| crystal | method | remark | result |
|---|---|---|---|
| film of Ir (111) on Ni$_{2}$B (101) | r2SCAN+rVV10 | - | work of interfacial separation per unit area 4.82 J/m^2; work of adhesion (capped at twice the metal surface energy) 4.82 J/m^2; contact angle 49 °; equilibrium interface separation d$_{eq}$ 1.65 Å |
| film of RuAl (110) on LaPO$_{4}$ (001) | r2SCAN+rVV10 | this method failed its lab check | work of interfacial separation per unit area 0.81 J/m^2; work of adhesion (capped at twice the metal surface energy) 0.81 J/m^2; contact angle 134 ° |
| R$\bar{3}$m BaNiF$_{6}$ (10$\bar{1}$0) grown on P2$_{1}$ HfZrO$_{4}$ (001) [ferroelectric hafnia (100)] | r2SCAN+rVV10 | - | interface separation energy 1.25 J/m^2; minimum interfacial distance 1.82 Å; interface dipole potential step ΔV -0.554 eV |
| Pm$\bar{3}$n V$_{3}$Ge (110) grown on Pnma CaH$_{2}$ (100) | r2SCAN+rVV10 | this method failed a lab check: work of separation | interface separation energy 2.04 J/m^2 |
| Im$\bar{3}$m Nb (110) grown on I4$_{1}$/amd HfSiO$_{4}$ (110) | r2SCAN+rVV10 | this method failed a lab check: work of separation | interface separation energy 1.71 J/m^2 |
| P6/mmm ThNi$_{2}$ (10$\bar{1}$1) grown on Pmc2$_{1}$ AlInN$_{2}$ (010) [wurtzite (10-10)] | r2SCAN+rVV10 | this method failed a lab check: work of separation | interface separation energy 2.96 J/m^2 |
| Fm$\bar{3}$m NaCl (110) grown on I4/mcm KInTe$_{2}$ (211) | r2SCAN+rVV10 | - | interface separation energy 0.360 J/m^2; minimum interfacial distance 2.65 Å; interface dipole potential step ΔV -0.141 eV |
| Pm$\bar{3}$m KMgF$_{3}$ (100) grown on I4/mcm SrS$_{2}$ (100), fit 2 | r2SCAN+rVV10 | - | interface separation energy 0.665 J/m^2; minimum interfacial distance 2.46 Å; interface dipole potential step ΔV -1.34 eV |
| Im$\bar{3}$m Li (100) grown on Fm$\bar{3}$m PrH$_{2}$ (110), fit 4 | r2SCAN+rVV10 | - | interface separation energy 1.06 J/m^2; minimum interfacial distance 1.84 Å; contact potential difference (CPD) 1.28 eV |
| R-3m NaRhO2(0001) on R-3c IrF3(01-12) | r2SCAN+rVV10 | - | interface separation energy 1.45 J/m^2; minimum interfacial distance 2.14 Å; interface dipole potential step ΔV -5.58 eV |
| I$\bar{4}$ Ni$_{3}$P (110) grown on I$\bar{4}$2m Cu$_{2}$HgGeS$_{4}$ (110) | r2SCAN+rVV10 | this method failed a lab check: work of separation | interface separation energy 1.32 J/m^2 |
| R$\bar{3}$m Bi$_{2}$Te$_{2}$Se (0001) grown on Fm$\bar{3}$m SrSe (100) | r2SCAN+rVV10 | - | interface separation energy 0.30 J/m^2; minimum interfacial distance 3.56 Å; interface dipole potential step ΔV 0.25 eV |
| F$\bar{4}$3m GaAs (110) grown on R$\bar{3}$m KYS$_{2}$ (10$\bar{1}$4) | r2SCAN+rVV10 | - | interface separation energy 0.530 J/m^2; minimum interfacial distance 2.43 Å; interface dipole potential step ΔV 1.38 eV |
| I4/mcm Mo2B(211) on Fm-3m ScSb(100) | r2SCAN+rVV10 | - | interface separation energy 2.67 J/m^2; minimum interfacial distance 2.32 Å; contact potential difference (CPD) 0.42 eV |
| Ia$\bar{3}$ Lu$_{2}$O$_{3}$ (110) grown on Ia$\bar{3}$ Sc$_{2}$O$_{3}$ (110) | r2SCAN+rVV10 | - | interface separation energy 3.51 J/m^2; minimum interfacial distance 2.11 Å; interface dipole potential step ΔV -0.69 eV |
| Fm-3m Ag(110) on C2/m Sc2Si2O7(010) | r2SCAN+rVV10 | this method failed a lab check: work of separation | interface separation energy 0.830 J/m^2 |
| film of Tl (0001) on La-terminated La$_{2}$SiO$_{5}$ (010) | r2SCAN+rVV10 | this method failed a lab check: a work of adhesion's change between two substrates | work of interfacial separation per unit area 0.55 J/m^2; work of adhesion (capped at twice the metal surface energy) 0.55 J/m^2; contact angle 80 ° |
| F-43m InSb(110) on I-42d ZnSnSb2(110) | r2SCAN+rVV10 | - | interface separation work (W$_{sep}$) 1.20 J/m^2; minimum distance across the interface 2.60 Å; interfacial dipole shift -0.18 eV |
| Pm$\bar{3}$m ScPt (110) grown on P4$_{2}$/mnm SnO$_{2}$ (100) | r2SCAN+rVV10 | this method failed a lab check: work of separation | interface separation energy 3.45 J/m^2 |
| Pb(111) on HfGeO4(001) (scheelite structure) | r2SCAN+rVV10 | this method failed a lab check: a work of adhesion's change between two substrates | work of interfacial separation per unit area 0.39 J/m^2; work of adhesion (capped at twice the metal surface energy) 0.39 J/m^2; contact angle 99 ° |
| I4/mmm ZrH$_{2}$ (101) grown on I4mm Pb$_{2}$ZrTiO$_{6}$ (110) [perovskite (100)] | r2SCAN+rVV10 | this method failed a lab check: work of separation | interface separation energy 1.69 J/m^2 |
| F-43m TiCoSb(110) on I-42m Cu2CdSiTe4(001) | r2SCAN+rVV10 | - | interface separation energy 1.41 J/m^2; minimum interfacial distance 2.44 Å; interface dipole potential step ΔV -0.22 eV |
| film of Ag (111) on Ca-terminated CaTiO$_{3}$ (010) | r2SCAN+rVV10 | this method failed a lab check: a work of adhesion's change between two substrates | work of interfacial separation per unit area 0.72 J/m^2; work of adhesion (capped at twice the metal surface energy) 0.72 J/m^2; contact angle 115 ° |
| Pm-3m K3OI(110) on R-3c Al2O3(01-12), fit 2 | r2SCAN+rVV10 | - | interface separation energy 0.272 J/m^2; minimum interfacial distance 2.76 Å; interface dipole potential step ΔV -0.741 eV |
| I4$_{1}$/a ZrGeO$_{4}$ (001) grown on Fm$\bar{3}$m SrTe (100) | r2SCAN+rVV10 | - | interface separation energy 0.633 J/m^2; minimum interfacial distance 2.69 Å; interface dipole potential step ΔV 0.536 eV |
| R$\bar{3}$m Bi$_{2}$Se$_{3}$ (0001) grown on Pm$\bar{3}$m BaSnO$_{3}$ (100) | r2SCAN+rVV10 | - | interface separation energy 0.40 J/m^2; minimum interfacial distance 2.96 Å; interface dipole potential step ΔV -0.36 eV |
| Fm$\bar{3}$m HfN (100) grown on Cmcm NbB (010) | r2SCAN+rVV10 | - | interface separation energy 5.74 J/m^2; minimum interfacial distance 2.21 Å; contact potential difference (CPD) -1.87 eV |
| Cmce FeSi$_{2}$ (110) grown on P$\bar{3}$m1 Mg$_{3}$Nb$_{6}$O$_{11}$ (10$\bar{1}$0) | r2SCAN+rVV10 | - | interface separation energy 2.33 J/m^2; minimum interfacial distance 1.74 Å; interface dipole potential step ΔV 1.17 eV |
| Pnma LaFeO$_{3}$ (001) grown on P$\bar{6}$2m CaP (10$\bar{1}$0) | r2SCAN+rVV10 | - | interface separation energy 2.10 J/m^2; minimum interfacial distance 2.21 Å; interface dipole potential step ΔV 1.00 eV |
| P$\bar{4}$m2 InGaSb$_{2}$ (100) [zincblende (110)] grown on I$\bar{4}$2m Cu$_{2}$HgGeS$_{4}$ (110) | r2SCAN+rVV10 | - | interface separation energy 0.87 J/m^2; minimum interfacial distance 2.45 Å; interface dipole potential step ΔV -1.15 eV |
| R$\bar{3}$m BaGeF$_{6}$ (11$\bar{2}$0) grown on R$\bar{3}$m BaSiF$_{6}$ (11$\bar{2}$0) | r2SCAN+rVV10 | - | interface separation energy 0.870 J/m^2; minimum interfacial distance 2.75 Å; interface dipole potential step ΔV 0.302 eV |
| I4/mmm HfH$_{2}$ (101) grown on Pnma GeS (100) | r2SCAN+rVV10 | this method failed a lab check: work of separation | interface separation energy 1.22 J/m^2 |